Formula & Space group & Functional & Result \\
\hline
CaPd$_2$In$_7$ & I4/mmm & r²SCAN & average QTAIM charge of Ca 1.28 e; average QTAIM charge of Pd -0.91 e; average QTAIM charge of In 0.08 e \\
FrY$_2$F$_7$ & Cmmm & r²SCAN & average QTAIM charge of Fr 0.95 e; average QTAIM charge of Y 2.41 e; average QTAIM charge of F -0.82 e \\
Ba$_2$RuIrSi$_2$ & P-4m2 & r2SCAN+rVV10 & average QTAIM charge of Ba 1.04 e; average QTAIM charge of Ru -0.88 e; average QTAIM charge of Ir -1.73 e; average QTAIM charge of Si 0.27 e \\
HfPdPtCu & I-4m2 & r²SCAN & average QTAIM charge of Hf 1.85 e; average QTAIM charge of Pd -0.61 e; average QTAIM charge of Pt -1.17 e; average QTAIM charge of Cu -0.07 e \\
Ba$_3$CuAu$_3$ & Imm2 & r²SCAN & average QTAIM charge of Ba 1.23 e; average QTAIM charge of Cu -0.33 e; average QTAIM charge of Au -1.12 e \\
La$_5$PdTe$_4$ & I4/mmm & r2SCAN+rVV10 & average QTAIM charge of La 1.49 e; average QTAIM charge of Pd -1.74 e; average QTAIM charge of Te -1.43 e \\
Ca2Cu & C2/m & r²SCAN & average QTAIM charge of Ca 1.01 e; average QTAIM charge of Cu -1.87 e \\
lithium manganate(V) (Li$_3$MnO$_4$) & Pmn2$_1$ & r2SCAN+U & average QTAIM charge of Li 0.90 e; average QTAIM charge of Mn 1.99 e; average QTAIM charge of O -1.17 e \\